{"compound": "NiPt3Ge2", "space_group": "Pmc2_1, #26", "method": "PBEsol", "volume per atom [Å3/atom]": 15}
{"compound": "AgNp2I8", "space_group": "C2/m, #12", "method": "r2SCAN+rVV10", "Fermi-level DOS including spin-orbit effects [per eV per atom]": 0.47}
{"compound": "interface between TiPt8 and 6H-SiC(000-1)", "method": "r2SCAN with HSE06 band edges", "remark": "this method failed its lab check", "Φ_Bn [eV]": 0.63, "Φ_Bp [eV]": 2.28}
{"compound": "RbBa4Sb3O", "space_group": "I4/mcm, #140", "system": "evaluated at temperature T = 600 K", "method": "r2SCAN+rVV10", "frequency at which the normalised accumulated lattice thermal conductivity for 100 nm crystallites reaches 50% [cm-1]": 34, "frequency at which the normalised accumulated lattice thermal conductivity for 100 nm crystallites reaches 90% [cm-1]": 110}
{"compound": "FrMgNiF6", "space_group": "Imma, #74", "method": "r2SCAN+U", "enthalpy of formation [eV atom⁻¹]": -2.9}
{"compound": "CaMoAsO6", "space_group": "P312", "system": "on the lattice of BaMoAsO6", "method": "PBEsol", "remark": "without LO-TO splitting", "ω_max(Γ) [cm-1]": 679}
{"compound": "tetragonal CdAs2(100) covered by cubic VH2(111)", "method": "r2SCAN+rVV10", "shortest nearest-neighbor distance across the interface [Å]": 2.10, "interface dipole potential step ΔV [eV]": -0.11}
{"compound": "SiC(110) (zinc blende type)/La(111) interface", "method": "r2SCAN+rVV10", "interfacial separation [Å]": 2.14}
{"compound": "Cr2S2IBr", "space_group": "Pmm2, #25", "system": "evaluated at temperature T = 300 K", "method": "r2SCAN+rVV10", "third- to second-order force ratio F_3/F_2 in percent at classical thermal displacements": 16, "four-phonon share of heat-carrying phonon scattering in per cent": 11, "percentage of lattice thermal conductivity from wave-like tunnelling": 1}
{"compound": "LiSbBr6", "space_group": "C2/m, #12", "method": "r2SCAN+rVV10", "b-axis electron effective mass [m_0]": 0.31, "conduction-band effective mass along a [m_0]": 0.36, "m_e* (⊥ ab) [m_0]": 0.60}
{"compound": "PbAl2I2Br6", "space_group": "C2/m, #12", "method": "r2SCAN+rVV10", "modulus of rigidity (G) [GPa]": 4.0, "Young's modulus E [GPa]": 10.7, "negative ratio of transverse to axial strain": 0.33, "ρ_calc [g/cm3]": 4.18, "B [GPa]": 9.3, "universal anisotropy factor A_U": 2.8}
{"compound": "Cs2Cu3NiF10", "space_group": "P-1, #2", "method": "r2SCAN+U", "electron effective mass m_e* at 20° from c [m_0]": 4.1, "electron effective mass at 19° from the normal to the bc plane [m_0]": 4.9, "electron effective mass m_e* (16° off the b-axis) [m_0]": 17}